{"compound": "monoclinic C6H2PO2F5", "space_group": "P2_1", "system": "self-trapped hole (STH)", "method": "r2SCAN+rVV10", "trapping energy [eV]": 0.43, "energy level above the valence band maximum [eV]": 0.99, "distortion energy E_dist [eV]": 0.56, "migration barrier [eV]": 0.43}
{"compound": "orthorhombic In2 Ni1 Pd1", "space_group": "Pmm2", "system": "+0.5% equibiaxial strain in (001)", "method": "r2SCAN meta-GGA", "a-axis length [Å]": 3.230, "lattice parameter b [Å]": 4.540, "c-axis length [Å]": 13.42, "ρ [g/cm3]": 9.988, "average nearest-neighbour interatomic distance [Å]": 2.726, "smallest first-neighbour distance of nickel [Å]": 2.664}